Simulation summary

formula, method, remark, result
Bi2TeO6(010)/MgSe(100) heterostructure, r2SCAN+rVV10 with HSE06 band edges, -, valence-band edge of the film above that of the substrate -1.46 eV; conduction-band edge of the film above that of the substrate -1.03 eV
GeSb2Te4(0001)/SrV2O6(100) heterostructure, r2SCAN+rVV10 with HSE06 band edges, -, valence-band edge of the film above that of the substrate 3.77 eV
R3m BaTiO3(11-20) on Fd-3m La2Zr2O7(110), r2SCAN+rVV10 with HSE06 band edges, -, valence-band edge of the film above that of the substrate -0.11 eV; conduction-band edge of the film above that of the substrate -1.99 eV
PbSe(110)/SiGe(110) heterostructure, r2SCAN+rVV10 with HSE06 band edges, -, valence-band edge of the film above that of the substrate -0.26 eV
"P42/mnm TiO2(110) on Fmmm Cs2P3(001), fit 3", r2SCAN+rVV10 with HSE06 band edges, -, valence-band edge of the film above that of the substrate -2.80 eV; conduction-band edge of the film above that of the substrate -0.817 eV
NaCl(100)/Sr3Ti2O7(001) heterostructure, r2SCAN+rVV10 with HSE06 band edges, -, valence-band edge of the film above that of the substrate -1.52 eV; conduction-band edge of the film above that of the substrate 1.71 eV
TiO2(112) (I41/amd)/tetragonal HfO2(100) heterostructure, r2SCAN+rVV10 with HSE06 band edges, -, valence-band edge of the film above that of the substrate -0.60 eV; conduction-band edge of the film above that of the substrate -3.31 eV
SrMg2As2(0001)/BaAgP(0001) heterostructure, r2SCAN+rVV10 with HSE06 band edges, -, valence-band edge of the film above that of the substrate -1.14 eV; conduction-band edge of the film above that of the substrate -0.01 eV
tetragonal HfO2(100)/SrZrN2(10-14) heterostructure, r2SCAN+rVV10 with HSE06 band edges, -, valence-band edge of the film above that of the substrate -2.22 eV; conduction-band edge of the film above that of the substrate 2.93 eV
I-42d AgAlSe2(101) on F-43m AlP(100), r2SCAN+rVV10 with HSE06 band edges, -, valence-band edge of the film above that of the substrate -0.21 eV; conduction-band edge of the film above that of the substrate -0.16 eV
InGaP2(001) [zincblende (100)]/AgAuF4(100) heterostructure, r2SCAN+rVV10 with HSE06 band edges, -, valence-band edge of the film above that of the substrate 1.59 eV; conduction-band edge of the film above that of the substrate 1.07 eV
"hexagonal BN(0001)/PbS(100) heterostructure, coincidence cell 3", r2SCAN+rVV10 with HSE06 band edges, -, valence-band edge of the film above that of the substrate -1.90 eV; conduction-band edge of the film above that of the substrate 3.18 eV
orthorhombic BaTiO3(010)/GdScO3(001) heterostructure, r2SCAN+rVV10 with HSE06 band edges, 4f levels left out, valence-band edge of the film above that of the substrate -0.52 eV; conduction-band edge of the film above that of the substrate -3.29 eV
Fm-3m NaBr(100) on C2/c Ba2ZnO3(001), r2SCAN+rVV10 with HSE06 band edges, -, valence-band edge of the film above that of the substrate -0.671 eV; conduction-band edge of the film above that of the substrate 0.198 eV
Na3OCl(100)/BaZrN2(001) heterostructure, r2SCAN+rVV10 with HSE06 band edges, -, valence-band edge of the film above that of the substrate -2.28 eV; conduction-band edge of the film above that of the substrate -0.605 eV
SrGd2O4(001)/CaO(100) heterostructure, r2SCAN+rVV10 with HSE06 band edges, 4f levels left out, valence-band edge of the film above that of the substrate -0.10 eV; conduction-band edge of the film above that of the substrate -0.33 eV
Li3NbO4(110)/Au2O3(110) heterostructure, r2SCAN+rVV10 with HSE06 band edges, -, valence-band edge of the film above that of the substrate -0.32 eV; conduction-band edge of the film above that of the substrate 2.66 eV
cubic ZnS(110)/GeSb2Te4(0001) heterostructure, r2SCAN+rVV10 with HSE06 band edges, -, valence-band edge of the film above that of the substrate -1.88 eV
R-3c AlF3(0001) on P63/mmc Na3Sb(0001), r2SCAN+rVV10 with HSE06 band edges, -, valence-band edge of the film above that of the substrate -7.61 eV; conduction-band edge of the film above that of the substrate 2.25 eV